[BLYP] clinopyroxene FeCaSi₂O₆: K0 = 95 GPa; vs measured: bulk modulus 119 GPa (hedenbergite, powder, isothermal, pressure derivative assumed 4, static compression)